First-principles data

Calculations on rutile ferrous fluoride (#136) with DFT-PBEsol yield a unit cell volume of 69.00 Å³, a number of formula units Z of 2 and a volume per atom of 11.50 Å³.
With SevenNet-0 (machine-learned potential), we obtain for Fe₇Cr₆ intermetallic (#166) a unit cell volume (hexagonal axes) of 442.3 Å³ and a number of atoms in the cell of 39.
With PET-OMat-S+D3(BJ) (machine-learned potential), we obtain for ordered Fe₂Si₁.₅Ge₁.₅ (#21) a unit cell volume of 501.6 Å³ and a number of atoms in the cell of 40.
Calculations on Te₂O₃F₂ (#2) with PET-OMAD-S+D3(BJ) (machine-learned potential) yield a unit cell volume of 187.3 Å³, a number of formula units Z of 2 and a volume per atom of 13.38 Å³.
With DFT (LDA), we obtain for lonsdaleite germanium a unit cell volume (4 atoms) of 88.65 Å³.
Calculations on Ga₃F₈ (gallium fluoride) (#139) with DFT-r2SCAN yield a unit cell volume of 763.0 Å³ and a number of formula units Z of 4.
With mBEEF, we obtain for PtCuGaMg intermetallic (#216) a unit cell volume of 228.0 Å³, a number of atoms in the cell of 16 and a volume per atom of 14.25 Å³.
Calculations on ScZn (Pnma) with DFT-r2SCAN yield a unit cell volume (16 atoms) of 293.9 Å³ and a volume per atom of 18.37 Å³.
With DFT-r2SCAN, we obtain for LiMgCd₆ intermetallic (#187) a unit cell volume of 162.6 Å³ and a number of atoms in the cell of 8.
With MACE-MPA-0 (machine-learned potential), we obtain for TiTaNbAl₉ intermetallic (#42) a unit cell volume of 739.6 Å³ and a number of formula units Z of 4.
With DFT-r2SCAN, we obtain for lithium persulfide (#194) a unit cell volume (8 atoms) of 130.1 Å³.
With DFT-r2SCAN, we obtain for MgRu₅Sn₄ intermetallic (#166) a unit cell volume (hexagonal axes, 30 atoms) of 481.5 Å³ and a volume per atom of 16.05 Å³.
Calculations on Na2MnF4 (Pbam) with DFT-r2SCAN yield a unit cell volume (14 atoms) of 175.8 Å³.
With PET-OMAD-S (machine-learned potential), we obtain for W6Ag (Fmmm) a unit cell volume of 443.0 Å³ and a number of atoms in the cell of 28.
Calculations on Nb₆C₂N (#149) with DFT-PBEsol yield a unit cell volume of 122.0 Å³, a number of atoms in the cell of 9 and a volume per atom of 13.56 Å³.
Calculations on Sc₃ZrC₃O (#221) with DFT-r2SCAN yield a unit cell volume (8 atoms) of 99.28 Å³.
With EAM (force field), we obtain for Pt₃Cu₃Al₂ intermetallic (#166) (remark: doubtful: it relaxed to a cell whose proportions differ from the given one's by over 8%) a unit cell volume (hexagonal axes, 24 atoms) of 326.5 Å³.
With DFT-r2SCAN, we obtain for KGe(CO₃)(PO₄) (#4) a unit cell volume (Z = 2) of 281.6 Å³.
With vdW-DF-C09, we obtain for MgTaO₂ (magnesium tantalum oxide) (#12) a unit cell volume (8 atoms) of 80.12 Å³ and a volume per atom of 10.01 Å³.
With PBE+D3(BJ), we obtain for W₃NbS₇Se (#156) a unit cell volume (12 atoms) of 215.0 Å³.
With r²SCAN+rVV10, we obtain for Ca₃MgPSbI₂ (#6) a unit cell volume of 247.8 Å³ and a number of formula units Z of 1.
With MACE-MPA-0 (machine-learned potential), we obtain for Na2PbSnO4 (P-6m2) a unit cell volume of 129.8 Å³, a number of formula units Z of 1 and a volume per atom of 16.23 Å³.
Calculations on AuGaO₂ (gold gallium oxide) (#166) with MACE-MPA-0 (machine-learned potential) yield a unit cell volume (hexagonal axes) of 151.8 Å³ and a number of atoms in the cell of 12.
With r²SCAN+D4, we obtain for As2Te2Se (R-3m) a unit cell volume (hexagonal axes, 15 atoms) of 402.4 Å³.